First-principles data

Within r2SCAN+U, SrCo$_{2}$Fe(PO$_{4}$)$_{3}$ [Imma, orthorhombic] is found to have a m$_{e}$* of 39.00 m_0. The (10$\bar{1}$0) facet of YbCuPb [P6$_{3}$/mmc, hexagonal] (CuPb-terminated, with 2 Yb beneath) was studied in r2SCAN, where its mean of the two principal surface stresses (tension positive) equals 1.7 N/m. Within r2SCAN, RbLiZnS$_{2}$ [C2/c, monoclinic] ((100)-plane biaxial strain: +4.5%, cell clamped out of plane) is found to have a strain energy per atom of 22.95 meV/atom and a direction-averaged in-plane stress σ$_{ip}$ (positive for tension) of 3.325 GPa. KLiS [P4/nmm, tetragonal] was studied in r2SCAN, where its ΔE$_{f}$ equals -1.43 eV per atom. AgNi$_{3}$Al$_{4}$ [P4/mmm, tetragonal] was studied in HSE06, where its ΔE$_{f}$ equals -0.52 eV per atom. ScZrCu$_{3}$ [C2/m, monoclinic] was studied in r2SCAN, where its hyperbolic window width equals 0.00 eV and its mean imaginary part of the interband dielectric function from 800 to 2500 nm equals 44. Within r2SCAN+SOC, conduction-band electrons in In$_{2}$AsP [I$\bar{4}$2d, tetragonal] (remark: The undoped crystal's own electrons and holes change the coefficient by 10 μV/K or more up to 10¹⁸ per cm³ at 900 K, and the second set's often at heavier doping and lower temperature too. Those values hang on the gap, and on giving electrons and holes the same relaxation time. r2SCAN usually makes a gap too narrow. HSE06 gives these bands a gap of 0.88 eV) is found to have a peak relaxation-time-normalized power factor at 300 K of 0.79 ×10¹⁰ W/(m K² s), a peak relaxation-time-normalized power factor at 600 K of 2.2 ×10¹⁰ W/(m K² s) and a peak relaxation-time-normalized power factor at 900 K of 4.5 ×10¹⁰ W/(m K² s). Within rev-vdW-DF2, Fe3PbSn2 [P6/mmm] (remark: not the ground state) is found to have a N(E) within ~0.2 eV of E$_{F}$ of 0.823 states/eV per atom, a near-E$_{F}$ spin polarization of -19.01 % and a largest atomic spin magnetic moment of 1.969 μ_B.